Simulation summary

GaAl2N3 (P3m1)
functional: GGA-PBE
unit-cell volume (Z = 1): 66.12 Å³

W4Ti (I4/m)
functional: GGA-PBE
unit-cell volume: 160.6 Å³
number of formula units Z: 2

monoclinic CoGe
functional: GGA-PBEsol
unit-cell volume: 205.2 Å³
number of atoms in the cell: 16

spinel CdIn2O4
functional: r²SCAN+rVV10
unit-cell volume (56 atoms): 771.7 Å³

PtCu4Ga (P-3m1)
functional: MACE-MPA-0 (machine-learned potential)
unit-cell volume: 78.89 Å³
number of formula units Z: 1

Pr2Rh3Ge (R-3m)
functional: r2SCAN meta-GGA
unit-cell volume (hexagonal axes): 338.0 Å³
number of atoms in the cell: 18

TiCoGa5 (P4/mmm)
functional: MACE-MPA-0 (machine-learned potential)
unit-cell volume: 106.6 Å³
number of formula units Z: 1
volume per atom: 15.22 Å³

ScTaO4 (I41md)
functional: GGA-PBEsol
unit-cell volume: 281.1 Å³
number of formula units Z: 4